Calculated properties

We ran rMS-RPBEl on Hg2PdK2Cl8 (C2/m, no. 12) (remark: doubtful: it includes the strain energy of another functional's geometry) and found that its formation energy is -0.91 eV/atom.

We ran r2SCAN+rVV10 on the (22-1) KSbS2 surface (C2/c, no. 15) and found that its surface energy is 0.32 J/m².

When YTiAsO (P4/nmm) is calculated with r2SCAN, the 4d-projected electron count per Y site in the occupied bands is 1.4, the centroid of the occupied Y 4d PDOS (EF = 0) is -4.61 eV, the 3d-projected electron count per Ti site in the occupied bands is 3.0, the centroid of the occupied Ti 3d PDOS (EF = 0) is -1.72 eV, the 4s-projected electron count per As site in the occupied bands is 1.6 and the centroid of the occupied As 4s PDOS (EF = 0) is -11.39 eV.

When RuTi2Zr (P4/mmm, no. 123) is calculated with PET-OMat-S (machine-learned potential), the lowest Γ-point phonon frequency excluding acoustic modes (imaginary reported as negative) is 134.8 1/cm.